Calculated properties

Q: What does r2SCAN meta-GGA give for Ag1 Pd8 Pt2 (space group C2/m)?
A: The rigidity modulus is 55.2 GPa, the Young's modulus is 151 GPa, the lateral contraction ratio ν is 0.37, the density ρ is 13.4 g/cm3, the bulk modulus is 187 GPa and the universal anisotropy is 1.0.

Q: What does r2SCAN meta-GGA give for zircon-type PaSiO4?
A: The effective mass of electrons is 11.00 m_e.

Task: estimate the r²SCAN+rVV10 result for C12H9Ag3As2N2O12 (space group P-1).
Answer: Bader partial charge averaged over Ag sites 0.66 e, Bader partial charge averaged over C sites 0.10 e, Bader partial charge averaged over As sites 2.50 e, Bader partial charge averaged over O sites -0.96 e, Bader partial charge averaged over N sites 0.30 e and Bader partial charge averaged over H sites 0.31 e

Task: estimate the r2SCAN meta-GGA result for Ba1 O14 P4 Sc2 (space group P-1).
Answer: NN P–O separation 1.50 Å, NN Sc–O separation 2.05 Å and NN Ba–O separation 2.82 Å

Q: What does r²SCAN+U give for Br6 Na2 U1 (space group P-3m1)?
A: The elastic constant C11 is 26.1 GPa, the elastic constant C12 is 10.0 GPa, the elastic constant C13 is 10.4 GPa, the elastic constant C33 is 22.0 GPa, the elastic constant C44 is 8.0 GPa and the elastic constant C14 is -1.4 GPa.

Q: What does r2SCAN meta-GGA give for In2 Pd8 Sb1 (space group C2/m)?
A: The Sb quadrupolar coupling constant CQ (absolute value) is 112 MHz and the highest Sb NQR frequency is 33.5 MHz.

Task: estimate the HSE06 with spin–orbit coupling result for electrons in antifluorite potassium hexachloroplatinate(IV) (space group Fm-3m).
Answer: absolute Seebeck coefficient S(T = 600 K) at doping level N = 1e+18 cm⁻³ -619 μV/K, absolute Seebeck coefficient S(T = 600 K) at doping level N = 1e+19 cm⁻³ -422 μV/K, absolute Seebeck coefficient S(T = 600 K) at doping level N = 1e+20 cm⁻³ -230 μV/K and absolute Seebeck coefficient S(T = 600 K) at doping level N = 1e+21 cm⁻³ -76 μV/K

Task: estimate the rVV10 result for C14H12N2O4 (space group P-1) (biaxially strained by +1.6% in the (001) plane, cell otherwise fixed) (remark: doubtful).
Answer: effective mass of electrons 3.75 m_e

Q: What does r2SCAN meta-GGA give for Au1 Rh1 V2 (space group P4/mmm)?
A: The C_abs/V of a small sphere in water (400–700 nm) is 10 μm²/μm³ and the C_abs/V of a small sphere in water (700–1350 nm) is 4.1 μm²/μm³.

Q: What does r²SCAN with spin–orbit coupling give for Bi3 O2 S3 (space group I4/mmm) (remark: The undoped crystal's own electrons and holes change the coefficient by 10 μV/K or more up to 10¹⁹ per cm³ at 300 K, up to 10²⁰ at 600 K and up to 10²¹ at 900 K, and the second set's often at heavier doping and lower temperature too. Those values, of which some even have their sign reversed, hang on the gap, and on giving electrons and holes the same relaxation time. r2SCAN usually makes a gap too narrow. HSE06 gives these bands a gap of 0.36 eV)?
A: The S_undoped(300 K) with DOS scattering is -259 μV/K, the S_undoped(600 K) with DOS scattering is -168 μV/K and the S_undoped(900 K) with DOS scattering is -126 μV/K.

Task: estimate the r2SCAN meta-GGA result for Ag4 Ca2 La1 Sr1 (space group R-3m).
Answer: worst-axis resistivity scaling figure of merit ρ0 × λ 17.1 ×10⁻¹⁶ Ω m²

Task: estimate the r²SCAN+rVV10 result for a film of tetragonal BaTiO3(100) on monoclinic Y2S3(10-1).
Answer: shortest nearest-neighbour distance across the interface 2.32 Å

Q: What does r2SCAN meta-GGA give for Ag1 In3 (space group R-3m)?
A: The n(Ag 4d) per atom summed over filled states is 9.8, the mean energy of the filled silver 4d states measured from the Fermi level is -5.18 eV, the n(In 5s) per atom summed over filled states is 1.3, the mean energy of the filled indium 5s states measured from the Fermi level is -5.00 eV, the n(In 5p) per atom summed over filled states is 1.9 and the mean energy of the filled indium 5p states measured from the Fermi level is -3.52 eV.

Task: estimate the r²SCAN+U result for Mo2O2(PO4)(P2O7) (space group P-1).
Answer: energy above the convex hull 10 meV/atom and density ρ 2.95 g/cm3

Task: estimate the r²SCAN+rVV10 result for Cl6 Na1 Nb1 Tl1 (space group P-31c).
Answer: effective mass of electrons 1.80 m_e

Task: estimate the HSE06 hybrid DFT result for Ba2 O9 Sn3 Sr1 (space group P4/mmm).
Answer: computed direct band gap 3.254 eV

Q: What does r²SCAN+rVV10 give for Nb3 Si1 Te6 (space group Pnma)?
A: The Nb-4d N(EF) per eV per Nb atom is 0.82, the Si-3p N(EF) per eV per Si atom is 0.037, the Te-5s N(EF) per eV per Te atom is 0.010 and the Te-5p N(EF) per eV per Te atom is 0.14.

Q: What does r2SCAN meta-GGA give for Ga7 Ni2 Sc3 (space group Cmmm)?
A: The n(Ga 4p) per atom summed over filled states is 2.3 and the mean energy of the filled gallium 4p states measured from the Fermi level is -3.30 eV.

Q: What does HSE06 hybrid DFT give for B1 Cl15 Th6 (space group Im-3m)?
A: The computed band gap in one spin channel is 1.48 eV.

Task: estimate the r²SCAN+rVV10 result for As1 Ba3 I2 (space group C2/m).
Answer: plasma energy ħω_p 2.83 eV, √⟨v_F²⟩ 5.63 ×10⁵ m/s, ρλ 35.5 ×10⁻¹⁶ Ω m², lowest Drude plasma frequency 2.61 eV, largest principal plasma frequency 2.98 eV and best-axis ρλ 32.1 ×10⁻¹⁶ Ω m²

Q: What does r2SCAN meta-GGA give for a (110) slab of In2 O7 Ti2 (space group C2/m) (thickness t = 5.2 Å)?
A: The surface electron affinity χ is 4.04 eV.

Task: estimate the r²SCAN+rVV10 result for a film of hexagonal Hf2S(0001) on hexagonal WSe2(0001).
Answer: shortest nearest-neighbour distance across the interface 2.71 Å and dipole potential step across the interface 0.35 eV

Task: estimate the r2SCAN meta-GGA result for α-Ga2O3(0001) contacted by Ti2AlC.
Answer: interfacial energy γ -4.17 J/m^2

Task: estimate the DFT (PBEsol) result for FeSi (iron monosilicide) (space group P6/mmm).
Answer: electronic density of states near the Fermi level (within about 0.2 eV) 0.708 states/eV per atom and largest on-site spin moment 1.214 μ_B